Computed values

We ran B3LYP on Heusler Co2FeGe [Fm-3m] and found that its unit cell volume (Z = 4) is 193.9 Å³ and its volume per atom is 12.12 Å³.
When Nb3TiP4 [Pmm2] is calculated with DFT-PBEsol, the unit cell volume (Z = 1) is 118.1 Å³ and the volume per atom is 14.76 Å³.
When CoMgSb [F-43m] is calculated with hybrid DFT (HSE06), the unit cell volume (12 atoms) is 212.9 Å³.
When BiRu2O6 [P-31m] is calculated with DFT (r2SCAN), the cell volume V is 112.8 Å³ and the number of atoms in the cell is 9.